Within r2SCAN meta-GGA, tetragonal VCrGe₂ in P4mm is found to have a computed Eg of 0.00 eV.

Substitutional terbium on the cadmium site in monoclinic BiCdS₂Br in C2/m (Wyckoff position 2c at (0, 0, 0.5)) was studied in HSE06 hybrid DFT (remark: further charges may be stable; 4f levels left out), where its (+/0) donor level above the valence band equals 2.58 eV and its donor ionization energy (+/0) equals 0.00 eV.